{"compound": "Ba3In", "space_group": "P63/m", "method": "r²SCAN", "volumetric mass density [g/cm3]": 4.51, "atomisation energy per atom [eV atom⁻¹]": 2.48}
{"compound": "tetraindium tritelluride", "space_group": "Pnnm", "system": "n-type carriers", "method": "HSE06 + SOC", "S (900 K, doping 1e+18 cm⁻³) [μV K⁻¹]": -215, "S (900 K, doping 1e+19 cm⁻³) [μV K⁻¹]": -336, "S (900 K, doping 1e+20 cm⁻³) [μV K⁻¹]": -208, "S (900 K, doping 1e+21 cm⁻³) [μV K⁻¹]": -77}
{"compound": "Ag2HgSiSeS3", "space_group": "Cm", "method": "r²SCAN", "remark": "signs depend on the cell's orientation", "piezoelectric modulus e31 [C/m2]": 0.13, "piezoelectric modulus e32 [C/m2]": 0.00, "piezoelectric modulus e33 [C/m2]": 0.05, "piezoelectric modulus e35 [C/m2]": 0.02}
{"compound": "Ti6MoCo", "space_group": "I4/mmm", "method": "r²SCAN", "resistivity × MFP, worst axis [×10⁻¹⁶ Ω m²]": 24.3}
{"compound": "Cd2SnGeP4", "space_group": "I-4", "system": "Cd vacancy, site 2c at 0 0.5 0.25", "method": "r²SCAN with HSE06 band edges", "remark": "further charges may be stable", "(2+/1+) CTL above the VBM [eV]": 0.41, "(2+/1+) CTL below the CBM [eV]": 0.99, "(1+/2−) CTL above the VBM [eV]": 0.45, "(1+/2−) CTL below the CBM [eV]": 0.94}
{"compound": "BaCaMgGa", "space_group": "F-43m", "method": "r²SCAN", "optical absorption per unit volume of a small spherical particle in water between 400 and 700 nm [μm²/μm³]": 27, "optical absorption per unit volume of a small spherical particle in water between 700 and 1350 nm [μm²/μm³]": 6.1}
{"compound": "Ba2PdScO6", "space_group": "Fm-3m", "method": "r²SCAN", "bare plasma frequency ωpl [eV]": 1.49, "Fermi velocity vF (rms) [×10⁵ m/s]": 1.55, "ρλ [×10⁻¹⁶ Ω m²]": 35.4, "spin polarisation of the current [%]": -100}
{"compound": "BaNi5Sb3", "space_group": "Cmcm", "method": "r²SCAN", "bare plasma frequency ωpl [eV]": 2.73, "Fermi velocity vF (rms) [×10⁵ m/s]": 3.12, "ρλ [×10⁻¹⁶ Ω m²]": 21.6, "lowest free-carrier plasma energy [eV]": 2.03, "largest principal plasma frequency [eV]": 3.16, "ρλ product along the best axis [×10⁻¹⁶ Ω m²]": 16.2}
{"compound": "AgLa2AuTe4", "space_group": "P21", "system": "temperature: 300", "method": "Boltzmann equation in PET-MAD, on a structure that the potential relaxed and DFT didn't", "wave-like tunneling fraction of κL at 300 K from the Boltzmann transport equation with a machine learning potential [%]": 43.43, "fraction of the scattering of heat-carrying phonons arising from four-phonon (4ph) processes at 300 K in a Boltzmann transport calculation with a machine learning interatomic potential (MLIP) [%]": 14.3, "Λ50 at 300 K (phonon BTE, MLIP) [nm]": 7.7, "MLIP lattice thermal conductivity in the a direction at 300 K from the phonon BTE [W/m-K]": 0.39, "b-axis lattice thermal conductivity at 300 K (machine-learned interatomic potential, phonon BTE) [W/m-K]": 0.54, "lattice thermal conductivity along the c axis at 300 K (BTE, MLIP) [W/m-K]": 0.38}
{"compound": "a-(HfO2)0.798(Al2O3)0.124(TiO2)0.079", "method": "r²SCAN+rVV10", "remark": "a learned potential made the glass", "gravimetric density [g/cm3]": 7.957, "E [GPa]": 142.869, "average number of nearest neighbors per cation": 5.919, "average bond distance [Å]": 2.040, "energy of formation [eV atom⁻¹]": -3.594}
{"compound": "Cu2RuCl6", "space_group": "R-3", "method": "r²SCAN+rVV10", "magnetization M [μ_B/atom]": 0.2}
{"compound": "LiCrUS4", "space_group": "Imma", "method": "r²SCAN", "calculated E_CBM − E_VBM in the gapped spin channel [eV]": 2.34}